DFT results

- Tl3YSb2S6 (C2/m): r²SCAN+rVV10 Tl 6s orbital occupancy per atom 1.9, DOS-weighted average of E − E_VBM over occupied Tl 6s states -4.49 eV, Tl 6p orbital occupancy per atom 1.0, Y 4d orbital occupancy per atom 1.8, Sb 5s orbital occupancy per atom 1.9, DOS-weighted average of E − E_VBM over occupied Sb 5s states -7.81 eV
- Y6MgSe8 (Fm-3m, No. 225): r²SCAN+rVV10 Y 4d orbital occupancy per atom 2.1, Se 4p orbital occupancy per atom 4.7, occupied Se 4p band center relative to the Fermi level -4.73 eV